DFT results

## Sr2Mg2SiGe (P4mm), -1.5% uniaxial strain along [110]
PET-OMAD-S (machine-learned potential) results
lowest optical phonon frequency at Γ (imaginary shown as negative): 93.75 cm^-1